Calculated properties

[CHGNet 0.3.0 (machine-learned potential)] Al2Ti2O7 in Fd-3m (remark: without LO-TO splitting): highest zone-center phonon frequency = 831 cm⁻¹
[GGA-PBEsol] Au2SiSe3 in Cmc21, on the lattice of Ag2SiSe3: mean electron effective mass = 0.38 electron masses
[r2SCAN+rVV10] C27H34N6RuSi3 in R3: volume = 10.1 Å³ per atom
[r²SCAN] Sc2Pt2Ag in P4/mbm: electrons per atom (filled shells, Sc 3d) = 1.8, band centre from the Fermi level (filled shells, Sc 3d) = -2.86 eV, electrons per atom (filled shells, Pt 5d) = 9.1, band centre from the Fermi level (filled shells, Pt 5d) = -3.66 eV, electrons per atom (filled shells, Ag 4d) = 9.8, band centre from the Fermi level (filled shells, Ag 4d) = -4.82 eV
[r2SCAN0] Sr7EuMg8O16 in Pm (remark: the magnetic order is undecided): largest atomic moment = 6.79 μB, magnetisation = 0.20 T, lead of parallel spins over the best other order = 0.0 meV per magnetic atom
[r²SCAN] Hf2Pt3Au in P4mm: mean interband ε2 from 800 to 2500 nm = 14
[optB88-vdW] ZrSnSSe3 in P3m1, at 1.5 GPa: volume = 24.5 Å³ per atom
[r²SCAN] Rb2CaH4 in I4/mmm: static dielectric constant = 8.5